formula, case, method, thermal diffusivity due to phonons [mm²/s], heat capacity at constant volume (Cv) [MJ/(m³ K)]
shortite C₃Ca₂Na₂O₉, at a temperature of 300 K, r2SCAN, 0.76, 2.27